r2SCAN meta-GGA predicts that Ba2RhPtSn4 (Amm2) has an elastic constant C$_{11}$ of 95.6 GPa, an elastic constant C$_{12}$ of 65.6 GPa, an elastic constant C$_{13}$ of 35.0 GPa, an elastic constant C$_{22}$ of 112 GPa, an elastic constant C$_{23}$ of 38.1 GPa and an elastic constant C$_{33}$ of 72.6 GPa.
r2SCAN meta-GGA predicts that Zr3Au2Al4 (C2/m) has an elastic constant C$_{46}$ of 2.2 GPa.